CoNiSi4 (R-3m) | r2SCAN meta-GGA | √⟨u_c²⟩ of Co at 298 K: 0.061 Å | rms vibrational amplitude of cobalt in a direction perpendicular to c at 298 K: 0.059 Å | √⟨u_c²⟩ of Ni at 298 K: 0.062 Å | rms vibrational amplitude of nickel in a direction perpendicular to c at 298 K: 0.065 Å | √⟨u_c²⟩ of Si at 298 K: 0.065 Å | rms vibrational amplitude of silicon in a direction perpendicular to c at 298 K: 0.066 Å
tetragonal Ba5Er8Zn4O21 (barium erbium zinc oxide) (I4/m, #87) | r2SCAN meta-GGA | √⟨u_c²⟩ of O at 298 K: 0.081 Å | rms vibrational amplitude of oxygen in a direction perpendicular to c at 298 K: 0.082 Å
tetragonal CuF2Sr2Te2 (P-4m2, #115) | r2SCAN meta-GGA | √⟨u_c²⟩ of Sr at 298 K: 0.159 Å | rms vibrational amplitude of strontium in a direction perpendicular to c at 298 K: 0.098 Å | √⟨u_c²⟩ of Cu at 298 K: 0.139 Å | rms vibrational amplitude of copper in a direction perpendicular to c at 298 K: 0.121 Å | √⟨u_c²⟩ of Te at 298 K: 0.127 Å | rms vibrational amplitude of tellurium in a direction perpendicular to c at 298 K: 0.113 Å
monoclinic As4Ba3Si2 (C2/c, #15) | r2SCAN+rVV10 | rms displacement of As along the a axis at 298 K: 0.107 Å | rms displacement of As along the b axis at 298 K: 0.096 Å | √⟨u_c²⟩ of As at 298 K: 0.099 Å